DFT results

Formula	Space group	Case	Theory	Calculated paramagnetic-state gap in the dynamical mean-field theory calculation of optical properties [eV]	DMFT-calculated reflectivity R at λ = 5000 nm [%]	α(5000 nm) from DMFT [per μm]	Ratio of DMFT to DFT optical spectral weight up to 0.5 eV [%]	DMFT solar absorptance of a flat surface [%]	Daylight transmittance of a 10 nm film of the metal from dynamical mean-field theory [%]
D019 Fe₃Sn	P6₃/mmc	double counting: fixed, bands: r2scan, kelvin: 600, wavelength: 5000	r2SCAN+DMFT at 600 K with a fixed double counting	0.0	83	27.2	63	41	25
Ca3Ti4N7	C2/m	double counting: following, bands: r2scan, kelvin: 600, wavelength: 5000	r2SCAN+DMFT at 600 K with no U on the anions	0.0	82	23.9	98	72	72